Simulation summary

1. CeCrF5 (C2/c): r²SCAN+U cell volume V (Z = 4) 472.6 Å³
2. ScPdCoIn (F-43m): r2SCAN cell volume V (16 atoms) 264.6 Å³
3. Ca2Al2Se5 (P-3m1): r²SCAN+D3(BJ) cell volume V (9 atoms) 230.7 Å³, volume per atom 25.64 Å³
4. LuIr3Te6 (R-3): r²SCAN+D4 cell volume V (hexagonal axes, 30 atoms) 774.6 Å³
5. W2CrO9 (P4/mmm): PBEsol cell volume V (Z = 1) 157.9 Å³
6. GeSi2 (I-4m2): LDA (remark: doubtful: it relaxed to a cell whose proportions differ from the given one's by over 8%) cell volume V (Z = 4) 245.9 Å³
7. Cs2GaF5 (P4/mmm): PET-MAD-S 1.6 (machine-learned potential) cell volume V (8 atoms) 170.5 Å³
8. scheelite-type SrMoO4 (I41/a): r²SCAN+rVV10 cell volume V (24 atoms) 344.9 Å³
9. Pt2PdAl (P4/mbm): r2SCAN cell volume V 118.3 Å³, number of atoms in the cell 8
10. V5Cu (P4/mmm): HSE06 cell volume V 77.60 Å³, number of formula units Z 1, volume per atom 12.93 Å³
11. La2C2H (C2/c): r2SCAN cell volume V (20 atoms) 381.2 Å³
12. SrCaZr2O6 (P4mm): rigid-ion Morse (force field) (remark: doubtful) cell volume V 142.0 Å³, number of atoms in the cell 10, volume per atom 14.20 Å³
13. NaLiNdCuOSeS (Pmmn): r²SCAN+rVV10 cell volume V (14 atoms) 245.6 Å³, volume per atom 17.54 Å³
14. Ag4Te5S (Pmmn): r2SCAN cell volume V (20 atoms) 559.4 Å³, volume per atom 27.97 Å³
15. Y2Mn2CoRuGe4 (C222): MACE-MPA-0 (machine-learned potential) cell volume V 342.0 Å³, number of formula units Z 2
16. antifluorite Li2Se (Fm-3m): MACE-MPA-0 (a learned potential that was trained on PBE), at its own relaxed structure and not DFT's cell volume V 221.3 Å³, number of formula units Z 4
17. Ge2SSe (Pmc21): r²SCAN+rVV10 cell volume V 178.3 Å³, number of formula units Z 2
18. VNi5 (Cmmm): PBEsol cell volume V 127.5 Å³, number of atoms in the cell 12, volume per atom 10.62 Å³
19. Lu5ScHf2N8 (Immm): PBEsol cell volume V (32 atoms) 393.4 Å³, volume per atom 12.29 Å³
20. Mn2FeZn (P4/mmm): PET-OMat-S (machine-learned potential) (remark: doubtful: it relaxed to a cell whose proportions differ from the given one's by over 8%) cell volume V (4 atoms) 50.06 Å³
21. InF3 (P-3m1): r2SCAN cell volume V 51.15 Å³, number of formula units Z 1, volume per atom 12.79 Å³
22. CsMoCl3 (P-6m2): r²SCAN+rVV10 cell volume V 264.1 Å³, number of formula units Z 2
23. ZrTiSn2Se2 (P4mm): PBEsol cell volume V (6 atoms) 123.5 Å³, volume per atom 20.58 Å³
24. B2 MgSc (Pm-3m): PET-MAD-S 1.6 (machine-learned potential) cell volume V 46.71 Å³, number of atoms in the cell 2
25. TaVO5 (P-1): BEEF-vdW cell volume V (14 atoms) 163.0 Å³
26. hcp Ta (P63/mmc): optB88-vdW cell volume V (2 atoms) 37.26 Å³
27. Na3Cu(NO3)(P2O7)·3H2O (P21/m): r2SCAN cell volume V 560.6 Å³, number of atoms in the cell 52
28. SrTaNO2 (P4mm): LDA cell volume V (Z = 1) 64.37 Å³
29. hexagonal CdS: PET-MAD-S 1.6 (machine-learned potential) cell volume V 101.4 Å³, number of atoms in the cell 4, volume per atom 25.35 Å³
30. Sr3Mg2P4 (C2/m): r2SCAN cell volume V 441.7 Å³, number of formula units Z 2, volume per atom 24.54 Å³
31. HgPo (F-43m): r²SCAN+rVV10 cell volume V 304.0 Å³, number of atoms in the cell 8
32. wolframite InNbO4: PET-OMAD-S (machine-learned potential) cell volume V 144.9 Å³, number of atoms in the cell 12